First-principles data

When AgBrF2Hg (P21/m) is calculated with r2SCAN+rVV10, the average Bader volume per Ag atom is 19.6 Å^3, the average Bader volume per Hg atom is 20.1 Å^3, the average Bader volume per Br atom is 29.4 Å^3 and the average Bader volume per F atom is 12.6 Å^3.